Calculated properties

[DFT (r2SCAN)] Mg3Pt12Ge (space group P4/mmm): calculated bandgap energy = 0.00 eV
[rMS-RPBEl] C7H7NO2Se4 (space group P21/c): calculated bandgap energy = 1.56 eV
[DFT (LDA)] Pb3S4 (space group Pbam): calculated bandgap energy = 0.00 eV
[HISS] Ti4TaCrC4 (space group P3m1): calculated bandgap energy = 0.00 eV